alpha-Y2TiO5, vacancy on the yttrium sublattice (V_Y), 4c position, (x, y, z) = (0.14, 0.25, 0.56), growth chemical potentials minimizing the defect's E_form / r2SCAN with HSE06 band edges / defect formation energy of the +3 charge state for EF at the valence band edge 3.18 eV / defect formation energy of the +2 charge state for EF at the valence band edge 3.78 eV / defect formation energy of the +1 charge state for EF at the valence band edge 4.67 eV / defect formation energy of the -2 charge state for EF at the valence band edge 8.64 eV / defect formation energy of the -3 charge state for EF at the valence band edge 10.62 eV